Calculated properties

Calculations on TiGeO₄ in Cmmm with r²SCAN yield a vibrational contribution to the entropy at 50 K of 2.4 J/(mol K), a vibrational contribution to the entropy at 100 K of 14.4 J/(mol K), a vibrational contribution to the entropy at 200 K of 51.6 J/(mol K), a vibrational contribution to the entropy at 298 K of 88.8 J/(mol K), a vibrational contribution to the entropy at 600 K of 175.2 J/(mol K) and a vibrational contribution to the entropy at 1000 K of 247.2 J/(mol K).
With r²SCAN, we obtain for Mg₂Rh in Cmcm a hull distance of 31 meV atom⁻¹, an atomization energy per atom of 3.35 eV/atom, a density of states at the Fermi level of 0.28 per eV per atom, a Sommerfeld parameter γ from the bare DOS at E_F of 1.98 mJ/(mol K²) and a D_calc of 5.15 g cm⁻³.